{"compound": "Mg2Pd5Al", "space_group": "Pbam, no. 55", "method": "r2SCAN", "reflectance (450 nm) [%]": 58, "reflectance (550 nm) [%]": 63, "reflectance (633 nm) [%]": 68, "reflectance (650 nm) [%]": 69}
{"compound": "AcTl2O", "space_group": "P4/nmm, no. 129", "method": "r2SCAN+rVV10", "reflectance (450 nm) [%]": 51, "reflectance (550 nm) [%]": 63, "reflectance (633 nm) [%]": 61, "reflectance (650 nm) [%]": 60}
{"compound": "TiV5Ga2", "space_group": "P-4m2, no. 115", "method": "r2SCAN", "reflectance (450 nm) [%]": 56, "reflectance (550 nm) [%]": 57, "reflectance (633 nm) [%]": 55, "reflectance (650 nm) [%]": 55}
{"compound": "CaPtSi3", "space_group": "I4mm", "method": "r2SCAN", "reflectance (450 nm) [%]": 50, "reflectance (550 nm) [%]": 46, "reflectance (633 nm) [%]": 53, "reflectance (650 nm) [%]": 54}
{"compound": "FrPd2Sb", "space_group": "Pmmn, no. 59", "method": "r2SCAN+rVV10", "reflectance (450 nm) [%]": 40, "reflectance (550 nm) [%]": 34, "reflectance (633 nm) [%]": 41, "reflectance (650 nm) [%]": 41}
{"compound": "lautite (CuAsS)", "method": "r2SCAN", "reflectance (450 nm) [%]": 38, "reflectance (550 nm) [%]": 39, "reflectance (633 nm) [%]": 35, "reflectance (650 nm) [%]": 35}
{"compound": "Zr2Ir3Al9", "space_group": "Cmcm, no. 63", "method": "r2SCAN", "reflectance (450 nm) [%]": 49, "reflectance (550 nm) [%]": 51, "reflectance (633 nm) [%]": 55, "reflectance (650 nm) [%]": 55}
{"compound": "Pd2AgAu3", "space_group": "P4/mmm, no. 123", "method": "r2SCAN", "reflectance (450 nm) [%]": 53, "reflectance (550 nm) [%]": 58, "reflectance (633 nm) [%]": 63, "reflectance (650 nm) [%]": 64}
{"compound": "Lu5Ir3", "space_group": "P63/mcm", "method": "r2SCAN", "reflectance (450 nm) [%]": 54, "reflectance (550 nm) [%]": 52, "reflectance (633 nm) [%]": 60, "reflectance (650 nm) [%]": 60}
{"compound": "Ti4NbRu3", "space_group": "Pmmm", "method": "r2SCAN", "reflectance (450 nm) [%]": 56, "reflectance (550 nm) [%]": 60, "reflectance (633 nm) [%]": 60, "reflectance (650 nm) [%]": 60}
{"compound": "YbMn2Si2", "space_group": "I4/mmm, no. 139", "method": "r2SCAN", "reflectance (450 nm) [%]": 45, "reflectance (550 nm) [%]": 55, "reflectance (633 nm) [%]": 50, "reflectance (650 nm) [%]": 48}
{"compound": "Li5Tl2", "space_group": "R-3m, no. 166", "method": "r2SCAN", "reflectance (450 nm) [%]": 34, "reflectance (550 nm) [%]": 60, "reflectance (633 nm) [%]": 70, "reflectance (650 nm) [%]": 71}
{"compound": "HfRhPtAu", "space_group": "I-4m2", "method": "r2SCAN", "reflectance (450 nm) [%]": 56, "reflectance (550 nm) [%]": 47, "reflectance (633 nm) [%]": 52, "reflectance (650 nm) [%]": 53}
{"compound": "ZrZnSi", "space_group": "P-6m2, no. 187", "method": "r2SCAN", "reflectance (450 nm) [%]": 49, "reflectance (550 nm) [%]": 49, "reflectance (633 nm) [%]": 50, "reflectance (650 nm) [%]": 50}
{"compound": "Y6CuAl2", "space_group": "P42/mnm, no. 136", "method": "r2SCAN", "reflectance (450 nm) [%]": 49, "reflectance (550 nm) [%]": 53, "reflectance (633 nm) [%]": 54, "reflectance (650 nm) [%]": 54}
{"compound": "HfRhPtIn", "space_group": "F-43m, no. 216", "method": "r2SCAN", "reflectance (450 nm) [%]": 42, "reflectance (550 nm) [%]": 35, "reflectance (633 nm) [%]": 31, "reflectance (650 nm) [%]": 34}
{"compound": "Sc8Rh", "space_group": "I4/mmm, no. 139", "method": "r2SCAN", "reflectance (450 nm) [%]": 38, "reflectance (550 nm) [%]": 47, "reflectance (633 nm) [%]": 54, "reflectance (650 nm) [%]": 55}
{"compound": "ZnGa5Al2", "space_group": "P-1, no. 2", "method": "r2SCAN", "reflectance (450 nm) [%]": 93, "reflectance (550 nm) [%]": 93, "reflectance (633 nm) [%]": 93, "reflectance (650 nm) [%]": 93}
{"compound": "Ba2Zn4InGe3", "space_group": "P-4m2", "method": "r2SCAN", "reflectance (450 nm) [%]": 54, "reflectance (550 nm) [%]": 49, "reflectance (633 nm) [%]": 48, "reflectance (650 nm) [%]": 48}
{"compound": "CaNi2Ga2", "space_group": "P4/nmm, no. 129", "method": "r2SCAN", "reflectance (450 nm) [%]": 54, "reflectance (550 nm) [%]": 63, "reflectance (633 nm) [%]": 66, "reflectance (650 nm) [%]": 66}
{"compound": "Ca2Ag9Sn", "space_group": "R-3m, no. 166", "method": "r2SCAN", "reflectance (450 nm) [%]": 68, "reflectance (550 nm) [%]": 72, "reflectance (633 nm) [%]": 72, "reflectance (650 nm) [%]": 72}
{"compound": "Ga2TaNb2S6", "space_group": "R32, no. 155", "method": "r2SCAN+rVV10", "reflectance (450 nm) [%]": 40, "reflectance (550 nm) [%]": 38, "reflectance (633 nm) [%]": 37, "reflectance (650 nm) [%]": 36}
{"compound": "LiYPtGe2", "space_group": "I-4m2, no. 119", "method": "r2SCAN", "reflectance (450 nm) [%]": 44, "reflectance (550 nm) [%]": 47, "reflectance (633 nm) [%]": 42, "reflectance (650 nm) [%]": 44}
{"compound": "Sr3Au2In", "space_group": "P4/mmm, no. 123", "method": "r2SCAN", "reflectance (450 nm) [%]": 37, "reflectance (550 nm) [%]": 51, "reflectance (633 nm) [%]": 62, "reflectance (650 nm) [%]": 62}
{"compound": "Y4AuTeSe2", "space_group": "P2/m", "method": "r2SCAN+rVV10", "reflectance (450 nm) [%]": 28, "reflectance (550 nm) [%]": 36, "reflectance (633 nm) [%]": 40, "reflectance (650 nm) [%]": 40}
{"compound": "Zr5Rh4Cu", "space_group": "P4/mmm, no. 123", "method": "r2SCAN", "reflectance (450 nm) [%]": 32, "reflectance (550 nm) [%]": 47, "reflectance (633 nm) [%]": 60, "reflectance (650 nm) [%]": 61}
{"compound": "TiMnFe2", "space_group": "P4/mmm, no. 123", "method": "r2SCAN", "reflectance (450 nm) [%]": 55, "reflectance (550 nm) [%]": 53, "reflectance (633 nm) [%]": 54, "reflectance (650 nm) [%]": 54}
{"compound": "BaPt2O4", "space_group": "I41/a, no. 88", "method": "r2SCAN", "reflectance (450 nm) [%]": 16, "reflectance (550 nm) [%]": 7, "reflectance (633 nm) [%]": 3, "reflectance (650 nm) [%]": 4}
{"compound": "SrZn2Ge2", "space_group": "C2/m, no. 12", "method": "r2SCAN", "reflectance (450 nm) [%]": 56, "reflectance (550 nm) [%]": 53, "reflectance (633 nm) [%]": 55, "reflectance (650 nm) [%]": 55}
{"compound": "TiNb4Ir5", "space_group": "P4/mmm, no. 123", "method": "r2SCAN", "reflectance (450 nm) [%]": 61, "reflectance (550 nm) [%]": 57, "reflectance (633 nm) [%]": 53, "reflectance (650 nm) [%]": 52}
{"compound": "Zr3Ir2", "space_group": "P-3m1, no. 164", "method": "r2SCAN", "reflectance (450 nm) [%]": 40, "reflectance (550 nm) [%]": 48, "reflectance (633 nm) [%]": 49, "reflectance (650 nm) [%]": 50}
{"compound": "Sc5Se5S2", "space_group": "C2/m", "method": "r2SCAN", "reflectance (450 nm) [%]": 38, "reflectance (550 nm) [%]": 29, "reflectance (633 nm) [%]": 25, "reflectance (650 nm) [%]": 25}